hybrid DFT (HSE06) gives chromium ferrite (Fe2CrO4) (P41, #76) a theoretical least direct gap of 2.78 eV.

PET-MAD-S 1.6 (machine-learned potential) predicts that AgSb (P21/m, #11) has a volume of 22.2 Å³ per atom.

DFT (r2SCAN) predicts that Sc4PS4 (I4/m, #87) has a resistivity times mean free path along worst axis of 29.2 ×10⁻¹⁶ Ω m².

DFT (r2SCAN) predicts that NaLi3Pa4O12 (Im-3) has an electrons per atom (filled shells, Pa 6d) of 1.6, a band centre from the valence band top (filled shells, Pa 6d) of -2.76 eV, an electrons per atom (filled shells, Pa 5f) of 1.5, a band centre from the valence band top (filled shells, Pa 5f) of -1.45 eV, an electrons per atom (filled shells, O 2p) of 4.7 and a band centre from the valence band top (filled shells, O 2p) of -1.72 eV.

DFT (r2SCAN) gives BaSrBi10 (C2/m, #12) (remark: doubtful: it relaxed to a cell whose proportions differ from the given one's by over 8%) a volume of 35.6 Å³ per atom.

r²SCAN+rVV10 with HSE06 band edges gives hexagonal Sc2O2S (0001) grown on trigonal La2O3 (0001), lattice match 3 a valence offset (film less substrate) of 1.16 eV and a conduction offset (film less substrate) of -0.867 eV.

PET-MAD-S 1.6 (machine-learned potential) gives CaOF (C2/m, #12) a lowest optical phonon at the zone centre (negative if imaginary) of 142.6 cm⁻¹, a mean lattice thermal conductivity at 300 K of 8.614 W/(m K) and a mean lattice thermal conductivity at 300 K with a single isotope of each element of 8.665 W/(m K).

DFT (r2SCAN) predicts that RuCo2NiAl2 (P3m1) (at 5 GPa) has a lattice constant a of 4.029 Å, a lattice constant c of 4.938 Å, a density of 7.933 g/cm³, a mean distance to the nearest neighbour of 2.432 Å, a shortest distance from Al to its first shell of neighbours of 2.453 Å and a longest distance from Al to its first shell of neighbours of 2.820 Å.